{"compound": "Cu₂SiTe₄", "space_group": "P-42m, #111", "method": "r²SCAN+rVV10", "formation enthalpy [eV/atom]": -0.04}
{"compound": "Ga₂N₄NiZr", "space_group": "Cm, #8", "method": "DFT (r2SCAN)", "formation enthalpy [eV/atom]": -0.75}
{"compound": "HgMgTe₂", "space_group": "Pmn2₁, #31", "method": "DFT (r2SCAN)", "formation enthalpy [eV/atom]": -0.61}
{"compound": "La₂MgO₆Pd", "space_group": "R-3, #148", "method": "DFT (r2SCAN)", "formation enthalpy [eV/atom]": -2.70}
{"compound": "B₂GeNb₅", "space_group": "I4/mcm, #140", "method": "DFT (r2SCAN)", "formation enthalpy [eV/atom]": -0.67}
{"compound": "Ni2SeS", "space_group": "Cmm2", "method": "DFT (r2SCAN)", "formation enthalpy [eV/atom]": -0.33}
{"compound": "AuBiSn₂", "space_group": "R3m, #160", "method": "r²SCAN+rVV10", "formation enthalpy [eV/atom]": 0.02}
{"compound": "AgCu₂PS₄", "space_group": "Pmn2₁, #31", "method": "DFT (r2SCAN)", "formation enthalpy [eV/atom]": -0.36}